When CaCuO6Pt2 (Cmmm) (pair: Ca Cu) is calculated with a learned potential, the minimum MLIP antisite pair formation energy (cells relaxed with the MLIP, not with DFT) is 2.03 eV and the MLIP energy of the most stable alternative ordering relative to the crystal (smallest cells, or any cell if clearly below the crystal, relaxed with the MLIP but not DFT) is 150 meV per atom.